Computed values

MgBeSn2As4 (I-4) by DFT-PBEsol => unit cell volume (Z = 2) 392.7 Å³
CdGaBiTe (R3m) by DFT-r2SCAN => unit cell volume (hexagonal axes, 12 atoms) 403.0 Å³
SnGe2SiO8 (Pmmm) by DFT-r2SCAN => volume of the unit cell 116.1 Å³, number of formula units Z 1
LaPd4Sn6 (I-42m) by DFT-PBEsol => unit cell volume (22 atoms) 487.3 Å³, volume per atom 22.15 Å³
Ga2Al2BN5 (Imm2) by MACE-MPA-0 (machine-learned potential) => volume of the unit cell 199.5 Å³, number of formula units Z 2
Ga8As7Sb (I-42m) by GFN1-xTB (tight binding) => volume of the conventional unit cell 789.7 Å³, number of formula units Z 2
ZnHfN2 (P3m1) by DFT-HSE06 => conventional cell volume 48.40 Å³, number of formula units Z 1
ZnCdHg2Te4 (P-42m) by vdW-DF3-opt2 => unit cell volume 270.6 Å³, number of atoms in the cell 8
La5Bi4Te (Immm) by DFT-r2SCAN => volume of the unit cell (20 atoms) 728.0 Å³, volume per atom 36.40 Å³
BaNi6As2 (P4/mmm) by DFT-r2SCAN => unit cell volume (9 atoms) 142.2 Å³, volume per atom 15.80 Å³
Nb4Ru2NiAl9 (P4mm) by DFT-PBEsol => volume of the unit cell (Z = 1) 240.6 Å³, volume per atom 15.04 Å³
TaAg3Zn2 (P4/mmm) by DFT-HSE06 => unit cell volume (6 atoms) 99.11 Å³, volume per atom 16.52 Å³
griceite (LiF) by DFT-r2SCAN => cell volume V (8 atoms) 63.52 Å³, volume per atom 7.940 Å³
W3Co2Al3 (P-62m) by DFT-r2SCAN => unit cell volume (Z = 1) 114.0 Å³
Fe2Pt (Fd-3m) by DFT-HSE06 (remark: doubtful) => cell volume (Z = 8) 318.1 Å³, volume per atom 13.26 Å³
MoBiAs (Cmc2_1) by DFT-r2SCAN => volume of the unit cell (12 atoms) 251.7 Å³